Simulation summary

PET-OMat-S (machine-learned potential) gives α-NaS a unit cell volume of 275.2 Å³ and a number of atoms in the cell of 12.
PBEsol predicts that Ta3Au (P4/mmm) has a unit cell volume of 69.70 Å³ and a number of formula units Z of 1.
PBE+D3(BJ) predicts that InAlPAs (P3m1) has a unit cell volume of 97.17 Å³, a number of formula units Z of 1 and a volume per atom of 24.29 Å³.
PET-OMAD-S (machine-learned potential) predicts that BaSi₂ (P6/mmm) has a unit cell volume of 73.22 Å³, a number of formula units Z of 1 and a volume per atom of 24.41 Å³.
r2SCAN predicts that Zn₄S₂SeTe (Pm) has a unit cell volume (8 atoms) of 179.7 Å³ and a volume per atom of 22.46 Å³.
r2SCAN predicts that MgRuCoGe (F4̄3m) has a unit cell volume of 206.8 Å³ and a number of atoms in the cell of 16.
SevenNet-l3i5 (machine-learned potential) gives BaAu₂SnS₄ (I222) a unit cell volume of 448.5 Å³ and a number of formula units Z of 2.
r²SCAN+rVV10 gives LaYSiI₂ (C2/m) a unit cell volume of 652.2 Å³ and a number of atoms in the cell of 20.